Simulation summary

ZnGe$_{0.5}$Si$_{0.5}$As$_{2}$ (No. 122), random-alloy phase by r2SCAN → mixing energy 1.0 meV/atom, interaction parameter 0.015 eV per shared site, density 5.01 g/cm³, volume above Vegard's law 0.0 %
Al$_{0.875}$Ti$_{0.125}$N (No. 186), random-alloy phase by r2SCAN → mixing energy 106.0 meV/atom, interaction parameter 1.939 eV per shared site, net spin moment 0.06 μB/atom, density 3.39 g/cm³, volume above Vegard's law 1.4 %
Ni0.875Mg0.125MoO4 (P2/c), random alloy by r2SCAN+U → mixing energy 0.4 meV/atom, interaction parameter 0.020 eV per shared site, net spin moment 0.00 μB/atom, density 5.57 g/cm³, volume above Vegard's law -0.1 %
Lu$_{0.75}$Y$_{0.25}$VO$_{3}$ (No. 62), random-alloy phase by r2SCAN+U → mixing energy 1.1 meV/atom, interaction parameter 0.029 eV per shared site, net spin moment 0.40 μB/atom, density 7.60 g/cm³, volume above Vegard's law 0.0 %
GaSeS (25% S) (No. 194), random-alloy phase by r2SCAN+rVV10 → mixing energy 3.5 meV/atom, interaction parameter 0.038 eV per shared site, density 4.75 g/cm³, volume above Vegard's law 0.4 %
(As$_{0.9585}$Ni$_{0.0415}$)$_{2}$Se$_{3}$ (No. 14), random-alloy phase by r2SCAN+rVV10 → mixing energy 20.0 meV/atom, interaction parameter 1.253 eV per shared site, net spin moment 0.02 μB/atom, density 4.98 g/cm³, volume above Vegard's law -0.4 %
Ni3Si0.75Ga0.25 (Pm-3m), random alloy by r2SCAN → mixing energy -0.1 meV/atom, interaction parameter -0.002 eV per shared site, net spin moment 0.10 μB/atom, density 8.43 g/cm³, volume above Vegard's law 0.0 %
CaAu0.5Cu0.5In2 (Cmcm), random alloy by r2SCAN → mixing energy 2.5 meV/atom, interaction parameter 0.040 eV per shared site, density 7.25 g/cm³, volume above Vegard's law 0.1 %